Calculated properties

Task: estimate the r2SCAN+rVV10 result for Rb$_{3}$MgCd$_{2}$Cl$_{9}$ in #164.
Answer: cell volume (Z = 1) 399.8 Å³

Q: What does DFT (LDA) give for Pt$_{2}$NiZn in #65?
A: The cell volume (8 atoms) is 104.5 Å³ and the volume per atom is 13.06 Å³.

Task: estimate the PET-OMAD-S (machine-learned potential) result for cubic PbHfO$_{3}$ in #221.
Answer: cell volume (Z = 1) 69.38 Å³ and volume per atom 13.88 Å³

Q: What does DFT (r2SCAN) give for MnPt$_{2}$Al in #123 (remark: not the ground state)?
A: The cell volume (Z = 1) is 58.51 Å³.

Q: What does MACE-MPA-0 (machine-learned potential) give for HfZr$_{3}$O$_{8}$ in #121?
A: The cell volume is 279.8 Å³ and the number of formula units Z is 2.

Task: estimate the hybrid DFT (HSE06) result for TaNbMoRh in #99.
Answer: cell volume (Z = 1) 64.55 Å³

Task: estimate the DFT-PBEsol result for rock-salt ZrN in Fm-3m.
Answer: cell volume 94.47 Å³ and number of atoms in the cell 8

Task: estimate the PET-OMAD-S (machine-learned potential) result for B1 TlCl.
Answer: cell volume (Z = 4) 253.7 Å³

Q: What does DFT (r2SCAN) give for Ti$_{2}$InN in #160?
A: The cell volume (hexagonal axes) is 172.3 Å³ and the number of atoms in the cell is 12.

Task: estimate the DFT (r2SCAN) result for In$_{2}$Ga$_{3}$PSb$_{4}$ in #160.
Answer: cell volume (hexagonal axes) 887.3 Å³, number of formula units Z 3 and volume per atom 29.58 Å³

Task: estimate the DFT (r2SCAN) result for KLaMo$_{2}$O$_{8}$ in #164.
Answer: cell volume (12 atoms) 241.1 Å³

Task: estimate the PET-OMat-S (machine-learned potential) result for tetragonal BaMoO$_{4}$.
Answer: cell volume 418.1 Å³ and number of formula units Z 4

Q: What does DFT (LDA) give for OsFe$_{3}$B$_{8}$ in #38?
A: The cell volume is 185.9 Å³ and the number of atoms in the cell is 24.

Task: estimate the vdW-DF3-opt2 result for Hg2TiI6 in R-3.
Answer: cell volume (hexagonal axes) 956.6 Å³, number of atoms in the cell 27 and volume per atom 35.43 Å³

Q: What does DFT-PBEsol give for CaZnGe in #129?
A: The cell volume (6 atoms) is 122.6 Å³.

Task: estimate the hybrid DFT (HSE06) result for BaThF$_{6}$ in #187.
Answer: cell volume 121.1 Å³, number of atoms in the cell 8 and volume per atom 15.14 Å³

Q: What does r2SCAN+rVV10 give for orthorhombic MoO$_{3}$?
A: The cell volume (16 atoms) is 197.8 Å³.

Q: What does DFT (r2SCAN) give for Sc$_{2}$B$_{3}$N$_{5}$ in #44?
A: The cell volume is 241.2 Å³, the number of atoms in the cell is 20 and the volume per atom is 12.06 Å³.

Task: estimate the DFT (r2SCAN) result for Ca$_{2}$Si in #189.
Answer: cell volume (9 atoms) 249.8 Å³

Task: estimate the DFT (r2SCAN) result for tetragonal BeAg2GeSe4 in I-42m.
Answer: cell volume 368.8 Å³, number of formula units Z 2 and volume per atom 23.05 Å³

Task: estimate the r2SCAN+rVV10 result for Ba6AuP2 in C2/m.
Answer: cell volume 865.6 Å³, number of atoms in the cell 18 and volume per atom 48.09 Å³

Task: estimate the DFT-PBE result for HfTi$_{2}$VO$_{8}$ in #47.
Answer: cell volume 133.1 Å³ and number of atoms in the cell 12

Q: What does PBEsol+D3(BJ) give for MgZn$_{4}$S$_{4}$Te in #160?
A: The cell volume (hexagonal axes, 30 atoms) is 641.0 Å³.

Q: What does r2SCAN+U give for Mn5Fe(PO4)6 in P1?
A: The cell volume (36 atoms) is 431.3 Å³.

Q: What does DFT (r2SCAN) give for In$_{4}$Se$_{3}$S in #221?
A: The cell volume is 196.7 Å³ and the number of formula units Z is 1.

Q: What does r2SCAN+D3(BJ) give for TiZrS$_{4}$ in #15?
A: The cell volume is 501.1 Å³ and the number of formula units Z is 4.

Task: estimate the DFT-PBE result for MgTa$_{2}$Co$_{3}$Sb$_{3}$ in #156.
Answer: cell volume (9 atoms) 160.9 Å³

Q: What does DFT (r2SCAN) give for Li3Zn2Sn4 in P63/mmc?
A: The cell volume is 389.5 Å³ and the number of atoms in the cell is 18.

Q: What does DFT (r2SCAN) give for SrW$_{2}$O$_{7}$ in #1?
A: The cell volume (Z = 8) is 1165 Å³.

Task: estimate the DFT (r2SCAN) result for NbIr in P4/mmm.
Answer: cell volume (Z = 1) 31.73 Å³ and volume per atom 15.86 Å³

Task: estimate the DFT (r2SCAN) result for LiCo$_{2}$Mn$_{3}$O$_{8}$ in #8.
Answer: cell volume (28 atoms) 272.2 Å³ and volume per atom 9.720 Å³

Q: What does DFT-PBEsol give for L12 Al$_{3}$Y?
A: The cell volume is 75.24 Å³ and the number of formula units Z is 1.